First-principles data

With r2SCAN+rVV10, we obtain for amorphous Sb35Ag7Se58 (remark: a learned potential made the glass) a lattice vibrational entropy at 300 K of 5.48 k_B per atom and a ZPVE of 21.2 meV per atom.
Calculations on amorphous Zr43Ti38Nb19 oxide with r2SCAN+rVV10 (remark: a learned potential made the glass) yield a lattice vibrational entropy at 300 K of 2.18 k_B per atom and a ZPVE of 71.7 meV per atom.
Calculations on a-Sn–W–Al–O (20.5 at.% Sn, 6.4 at.% W, 5.1 at.% Al and 67.9 at.% O) with r2SCAN+rVV10 (remark: a learned potential made the glass) yield a lattice vibrational entropy at 300 K of 2.31 k_B per atom and a ZPVE of 73.6 meV per atom.
With r2SCAN+rVV10, we obtain for amorphous Al60Ta40 oxide (remark: a learned potential made the glass) a lattice vibrational entropy at 300 K of 2.01 k_B per atom and a ZPVE of 82.2 meV per atom.
With r2SCAN+rVV10, we obtain for a-Si–Al–Hf–O–N (13.5 at.% Si, 13.2 at.% Al, 10.9 at.% Hf, 49.9 at.% O and 12.5 at.% N) (remark: a learned potential made the glass) a lattice vibrational entropy at 300 K of 1.83 k_B per atom and a ZPVE of 89.8 meV per atom.
With r2SCAN+rVV10, we obtain for a-SiCN:H (65 at.% Si, 6 at.% C, 7 at.% N and 22 at.% H, 2.010 g/cc) (remark: a learned potential made the glass; the alloy has partly unmixed) a lattice vibrational entropy at 300 K of 1.98 k_B per atom and a ZPVE of 111 meV per atom.
Calculations on amorphous Si60H27C13 at 1.908 g/cm³ with r2SCAN+rVV10 (remark: a learned potential made the glass; the alloy has partly unmixed) yield a lattice vibrational entropy at 300 K of 1.92 k_B per atom and a ZPVE of 123 meV per atom.
Calculations on a-Ti–Si–La–O (21.5 at.% Ti, 8.2 at.% Si, 4.4 at.% La and 65.9 at.% O) with r2SCAN+rVV10 (remark: a learned potential made the glass) yield a lattice vibrational entropy at 300 K of 2.09 k_B per atom and a ZPVE of 79.7 meV per atom.
Calculations on a-Ti–La–Nb–O (26.6 at.% Ti, 4.4 at.% La, 2.7 at.% Nb and 66.4 at.% O) with r2SCAN+rVV10 (remark: a learned potential made the glass) yield a lattice vibrational entropy at 300 K of 2.18 k_B per atom and a ZPVE of 72.1 meV per atom.
With r2SCAN meta-GGA, we obtain for amorphous CoSiB alloy (atomic ratio Co:Si:B = 65:15:20) (remark: a learned potential made the glass) a lattice vibrational entropy at 300 K of 2.77 k_B per atom and a ZPVE of 53.2 meV per atom.
Calculations on a-GeSeS (atomic ratio Ge:Se:S = 16:75:9) with r2SCAN+rVV10 (remark: a learned potential made the glass) yield a lattice vibrational entropy at 300 K of 4.94 k_B per atom and a ZPVE of 28.4 meV per atom.
Calculations on a-Al–Si–P–O (20.7 at.% Al, 13.1 at.% Si, 2.5 at.% P and 63.6 at.% O) with r2SCAN+rVV10 (remark: a learned potential made the glass) yield a lattice vibrational entropy at 300 K of 1.68 k_B per atom and a ZPVE of 98.0 meV per atom.
With r2SCAN meta-GGA, we obtain for amorphous FeCoB alloy (atomic ratio Fe:Co:B = 65:24:11) (remark: a learned potential made the glass) a lattice vibrational entropy at 300 K of 3.22 k_B per atom and a ZPVE of 43.4 meV per atom.
Calculations on a-SiC:H (20 at.% Si, 54 at.% C and 26 at.% H, 1.998 g/cc) with r2SCAN+rVV10 (remark: a learned potential made the glass) yield a lattice vibrational entropy at 300 K of 0.997 k_B per atom and a ZPVE of 171 meV per atom.
With r2SCAN meta-GGA, we obtain for amorphous Fe78B12Nb10 (remark: a learned potential made the glass) a lattice vibrational entropy at 300 K of 3.31 k_B per atom and a ZPVE of 43.1 meV per atom.
Calculations on amorphous CoGaB alloy (atomic ratio Co:Ga:B = 70:5:25) with r2SCAN meta-GGA (remark: a learned potential made the glass) yield a lattice vibrational entropy at 300 K of 2.90 k_B per atom and a ZPVE of 51.6 meV per atom.